According to r2SCAN meta-GGA, ScMgAu2Ga2 (P-3m1) has a real part of the dielectric function at 633 nm of -1.3 and a dielectric loss factor ε″ at 633 nm wavelength of 15.
According to r2SCAN meta-GGA, MgNi2Ge2 (I4/mmm) has a real part of the dielectric function at 633 nm of -8.4 and a dielectric loss factor ε″ at 633 nm wavelength of 13.
According to r2SCAN meta-GGA, Sr2RhCu3 (Fmmm) has a real part of the dielectric function at 633 nm of 1.3 and a dielectric loss factor ε″ at 633 nm wavelength of 14.
At the r2SCAN meta-GGA level, Th4Ge3N2 (C2/m) shows a real part of the dielectric function at 633 nm of 7.0 and a dielectric loss factor ε″ at 633 nm wavelength of 14.
At the r2SCAN meta-GGA level, MgCrNi6 (P4/mmm) shows a real part of the dielectric function at 633 nm of -20 and a dielectric loss factor ε″ at 633 nm wavelength of 37.
According to r2SCAN meta-GGA, perovskite LiNiH3 has a real part of the dielectric function at 633 nm of -14 and a dielectric loss factor ε″ at 633 nm wavelength of 16.
According to r2SCAN meta-GGA, Sc4Ni3Ga (R-3m) has a real part of the dielectric function at 633 nm of 2.2 and a dielectric loss factor ε″ at 633 nm wavelength of 9.4.
According to r2SCAN meta-GGA, PdAg2Au (P4/mmm) has a real part of the dielectric function at 633 nm of -10 and a dielectric loss factor ε″ at 633 nm wavelength of 13.
According to r2SCAN meta-GGA, Yb2Cu2Al (Immm) has a real part of the dielectric function at 633 nm of -14 and a dielectric loss factor ε″ at 633 nm wavelength of 16.
At the r2SCAN meta-GGA level, Sc6Ag5Zn (Cmmm) shows a real part of the dielectric function at 633 nm of -1.9 and a dielectric loss factor ε″ at 633 nm wavelength of 7.5.
According to r²SCAN+rVV10, La4Bi2AsN2 (C2/m) has a real part of the dielectric function at 633 nm of 8.9 and a dielectric loss factor ε″ at 633 nm wavelength of 3.9.
At the r2SCAN meta-GGA level, La2PdAl (R3m) shows a real part of the dielectric function at 633 nm of -5.8 and a dielectric loss factor ε″ at 633 nm wavelength of 24.
According to r2SCAN meta-GGA, TbNiIn (P-62m) has a real part of the dielectric function at 633 nm of 2.4 and a dielectric loss factor ε″ at 633 nm wavelength of 20.
According to r²SCAN+rVV10, Ag2AuGeTe4 (I-42m) has a real part of the dielectric function at 633 nm of 2.7 and a dielectric loss factor ε″ at 633 nm wavelength of 5.4.
At the r2SCAN meta-GGA level, Sc2NiIrAl4 (Amm2) shows a real part of the dielectric function at 633 nm of -1.6 and a dielectric loss factor ε″ at 633 nm wavelength of 17.
According to r2SCAN meta-GGA, Ca4Ga3Ge (Pmm2) has a real part of the dielectric function at 633 nm of 7.0 and a dielectric loss factor ε″ at 633 nm wavelength of 16.
According to r2SCAN meta-GGA, YFeIr (Imma) has a real part of the dielectric function at 633 nm of 1.8 and a dielectric loss factor ε″ at 633 nm wavelength of 22.
According to r2SCAN meta-GGA, IrGaAl (Pnma) has a real part of the dielectric function at 633 nm of 12 and a dielectric loss factor ε″ at 633 nm wavelength of 11.
According to r2SCAN meta-GGA, CaMgPt2Ga (I-4m2) has a real part of the dielectric function at 633 nm of -5.1 and a dielectric loss factor ε″ at 633 nm wavelength of 12.
According to r2SCAN meta-GGA, Sc2CuAl (P4/mmm) has a real part of the dielectric function at 633 nm of -1.0 and a dielectric loss factor ε″ at 633 nm wavelength of 21.
According to r2SCAN meta-GGA, Ca6Si2Bi (Immm) has a real part of the dielectric function at 633 nm of 7.4 and a dielectric loss factor ε″ at 633 nm wavelength of 12.
At the r2SCAN meta-GGA level, Y2MgRh4Si3 (P-4m2) shows a real part of the dielectric function at 633 nm of -0.02 and a dielectric loss factor ε″ at 633 nm wavelength of 16.
According to r2SCAN meta-GGA, PdGaAl (I4mm) has a real part of the dielectric function at 633 nm of -0.60 and a dielectric loss factor ε″ at 633 nm wavelength of 19.
At the r2SCAN meta-GGA level, Sc5Mg4Ti (P4/mmm) shows a real part of the dielectric function at 633 nm of -5.7 and a dielectric loss factor ε″ at 633 nm wavelength of 15.
According to r2SCAN meta-GGA, Ca2Ir2Zn3Sn (Cm) has a real part of the dielectric function at 633 nm of -9.4 and a dielectric loss factor ε″ at 633 nm wavelength of 17.
At the r2SCAN meta-GGA level, Y2Pt4AgAl3 (P-4m2) shows a real part of the dielectric function at 633 nm of -7.1 and a dielectric loss factor ε″ at 633 nm wavelength of 13.
At the r2SCAN meta-GGA level, Cu2AgAu3 (P4/mmm) shows a real part of the dielectric function at 633 nm of -10 and a dielectric loss factor ε″ at 633 nm wavelength of 5.4.
At the r2SCAN meta-GGA level, SrFeZnGa2 (P4/mmm) shows a real part of the dielectric function at 633 nm of 8.3 and a dielectric loss factor ε″ at 633 nm wavelength of 27.
According to r2SCAN meta-GGA, gamma-Ni31Si12 has a real part of the dielectric function at 633 nm of -5.8 and a dielectric loss factor ε″ at 633 nm wavelength of 17.
According to r2SCAN meta-GGA, Sr2RhGa6 (P-3m1) has a real part of the dielectric function at 633 nm of -12 and a dielectric loss factor ε″ at 633 nm wavelength of 19.
At the r2SCAN meta-GGA level, ScPdPtAu (I-4m2) shows a real part of the dielectric function at 633 nm of 1.0 and a dielectric loss factor ε″ at 633 nm wavelength of 28.
At the r2SCAN meta-GGA level, ScMo (P4/nmm) shows a real part of the dielectric function at 633 nm of 0.28 and a dielectric loss factor ε″ at 633 nm wavelength of 23.